- C<sub>22</sub>H<sub>28</sub>Cl<sub>6</sub>O<sub>9</sub> (R3m, no. 160): r2SCAN+rVV10 shear elastic modulus 5.2 GPa, E-modulus 13.9 GPa, Poisson's coefficient ν 0.34, crystal density 1.64 g/cm³, bulk modulus (K) 14.5 GPa, elastic anisotropy (universal index) 1.7
- C<sub>13</sub>H<sub>11</sub>Cl<sub>2</sub>NO<sub>4</sub> (P-1, no. 2): r2SCAN+rVV10 nitrogen 2p occupation number per atom 3.5, centroid of the occupied N 2p PDOS (E<sub>VBM</sub> = 0) -7.26 eV, chlorine 3p occupation number per atom 5.1, centroid of the occupied Cl 3p PDOS (E<sub>VBM</sub> = 0) -3.62 eV
- BiIn<sub>4</sub> (Cmce, no. 64): r2SCAN meta-GGA enthalpy of formation 0.01 eV per atom
- Fr<sub>2</sub>SeF<sub>6</sub> (P-3m1, no. 164): r2SCAN meta-GGA average QTAIM charge of Fr 0.95 e, average QTAIM charge of Se 2.31 e, average QTAIM charge of F -0.70 e
- RhCoF<sub>6</sub> (R-3, no. 148): DFT (PBEsol) S-wave velocity of the polycrystalline material 2.707 km s⁻¹, Debye temperature from elastic constants 388.1 K
- Co<sub>2</sub>TlO<sub>4</sub> (P2/m, no. 10): r2SCAN+SOC MAE density 0.067 MJ/m³, magnetic anisotropy ΔE 0.038 meV per magnetic atom
- CoW3(PO4)6 (R3): r2SCAN+U magnetic moment 0.03 Bohr magnetons per atom
- sodium praseodymium iridium oxide NaPr2IrO6 (No. 14): r2SCAN meta-GGA VB1–VB2 splitting in the spin channel of the VBM 0.00 eV
- Mn<sub>3</sub>Tl<sub>2</sub>Cl<sub>8</sub> (C2/m, no. 12), calculated at 300 K: r2SCAN+U+rVV10 Λ<sub>median</sub> of heat-carrying phonons 12 nm, median speed of heat-carrying phonons 1.4 km s⁻¹, κ-weighted median phonon relaxation time 8.2 ps
- Yb(OH)2Cl (Pnma): r2SCAN+rVV10 magnetic moment 0.00 Bohr magnetons per atom
- Ba<sub>2</sub>KSbO<sub>5</sub> (Immm, no. 71): SevenNet-l3i5 (machine-learned potential) bulk modulus B 69 GPa
- NbAlO<sub>4</sub> (C2/m, no. 12): r2SCAN meta-GGA max. phonon frequency 1041 cm⁻¹, highest zone-center longitudinal optical phonon frequency 1041 cm⁻¹, ⟨ω<sub>ph</sub>⟩ 430 cm⁻¹, Debye temperature Θ<sub>D</sub> based on the mean phonon frequency ⟨ω⟩ 825 K, max. phononic bandgap width 12 cm⁻¹, E<sub>ZPE</sub> 80.0 meV/atom